Simulation summary

1. NiSi (001)/ScAs (100) junction: r2SCAN+rVV10 work of separation (WoS) 1.55 J m⁻², d_min (film–substrate) 2.38 Å, contact potential difference (CPD) 0.20 eV